| crystal | symmetry | method | result |
|---|---|---|---|
| CuAg₄Mg₅ | P4/mmm | GGA-PBEsol | unit cell volume 171.6 Å³; number of formula units Z 1 |
| Ga₃InSe₂S₂ | P3m1 | PET-OMAD-S+D3(BJ) (machine-learned potential) | volume of the conventional unit cell 181.4 Å³; number of formula units Z 1; volume per atom 22.67 Å³ |